First-principles data

Crystal & Symmetry & Functional & Remark & Result \\
\hline
tetragonal Cu$_{2}$PdV & I4/mmm, No. 139 & SevenNet-0 (machine-learned potential) & - & formation energy per atom -0.07 eV/atom \\
monoclinic Na$_{2}$O$_{12}$Te$_{4}$W & C2/c, No. 15 & r²SCAN & - & one-dimensional rms displacement of Na atoms at 298 K 0.135 Å; one-dimensional rms displacement of W atoms at 298 K 0.088 Å; one-dimensional rms displacement of Te atoms at 298 K 0.096 Å; one-dimensional rms displacement of O atoms at 298 K 0.116 Å \\
tetragonal AlGaLi$_{2}$Ni$_{2}$Ti$_{2}$ & P$\bar{4}$m2, No. 115 & r²SCAN & - & 4p orbital population per Ga atom (occupied states) 3.0; band center ε_4p − E$_{VBM}$ of occupied Ga states -2.22 eV; 3p orbital population per Al atom (occupied states) 2.9; band center ε_3p − E$_{VBM}$ of occupied Al states -2.13 eV \\
rhombohedral AgAsNi$_{2}$O$_{6}$ & R3, No. 146 & r2SCAN+U shifted to the HSE06 gap & - & calculated E$_{onset}$ − E$_{g}$ 0.02 eV; direct absorption onset at α = 10 μm⁻¹ 1.25 eV; linear absorption coefficient (direct transitions, 589 nm) 57 per μm; photovoltaic efficiency limit of a 0.5 μm film from direct optical transitions 32.6 % \\
Be2Zn2Te3S & Cm & r²SCAN & - & average distance between S and its 4 nearest neighbours 2.283 Å; average distance between Te and its 4 nearest neighbours 2.544 Å \\
orthorhombic AlLa$_{2}$MgTe$_{5}$ & Cmc2$_{1}$, No. 36 & r2SCAN+rVV10 & - & 5p orbital population per Te atom (occupied states) 4.6; Te 5p-band center vs. E$_{F}$ (occupied states) -4.00 eV \\
ZrMn2Al10 & Cmcm & r²SCAN & - & 4d orbital population per Zr atom (occupied states) 3.1; Zr 4d-band center vs. E$_{F}$ (occupied states) -2.18 eV; 3d orbital population per Mn atom (occupied states) 6.1; Mn 3d-band center vs. E$_{F}$ (occupied states) -2.09 eV; 3p orbital population per Al atom (occupied states) 2.2; Al 3p-band center vs. E$_{F}$ (occupied states) -4.12 eV \\
hexagonal IrTc & P$\bar{6}$m2, No. 187 & r²SCAN & - & calculated band gap including spin-orbit coupling 0.00 eV \\
hexagonal InMg$_{5}$ & P$\bar{6}$2m, No. 189 & r²SCAN & - & interband part of Im ε(ω) at a photon energy of 0.5 eV 223; interband part of Im ε(ω) at a photon energy of 0.75 eV 97; interband part of Im ε(ω) at a photon energy of 1 eV 55; interband part of Im ε(ω) at a photon energy of 1.25 eV 43; interband part of Im ε(ω) at a photon energy of 1.5 eV 29; interband part of Im ε(ω) at a photon energy of 2 eV 12 \\
HgIn4Te2Se & P2/m & r2SCAN+rVV10 & - & G-modulus 15.3 GPa; tensile modulus 41.2 GPa; Poisson ratio 0.35; crystallographic density D$_{x}$ 7.46 g/cm³; bulk modulus 45.4 GPa; Ranganathan–Ostoja-Starzewski anisotropy index 1.8 \\
monoclinic As$_{2}$STe$_{3}$Y$_{6}$ & C2/m, No. 12 & r2SCAN+rVV10 & - & ratio of absorption cross-section to particle volume for a small sphere suspended in water at wavelengths of 400 to 700 nm 16 μm²/μm³; ratio of absorption cross-section to particle volume for a small sphere suspended in water at wavelengths of 700 to 1350 nm 15 μm²/μm³ \\
triclinic C$_{10}$H$_{9}$AuBrNS & P$\bar{1}$, No. 2 & r2SCAN+rVV10 & - & electric field gradient V$_{zz}$ at N -4.58 ×10²¹ V/m²; EFG asymmetry parameter η at the N site 0.12; magnitude of the N quadrupole coupling constant 2.26 MHz; highest nuclear quadrupole resonance frequency of nitrogen 1.76 MHz; electric field gradient V$_{zz}$ at S 17.1 ×10²¹ V/m²; EFG asymmetry parameter η at the S site 0.54 \\
C2/m Nb2Se(001) on I-42d MgGeAs2(110) & - & r2SCAN+rVV10 with HSE06 band edges & this method failed a lab check: a barrier's change between two metals on one substrate & Schottky barrier Φ$_{n}$ 1.21 eV; Schottky barrier Φ$_{p}$ 0.300 eV \\
tetragonal Ag$_{3}$LaSi & I4mm, No. 107 & GGA-PBEsol & - & volume per atom 20.5 Å3/atom \\
delafossite CuN$_{2}$Ta & R$\bar{3}$m, No. 166 & r²SCAN & - & G-modulus 67.1 GPa; tensile modulus 183 GPa; Poisson ratio 0.36; crystallographic density D$_{x}$ 9.15 g/cm³; bulk modulus 217 GPa; Ranganathan–Ostoja-Starzewski anisotropy index 8.7 \\
Ta3Al3C & Fd-3m & r²SCAN & - & wavelength at the reflectance minimum 400 nm; R at the reflectance dip 44 % \\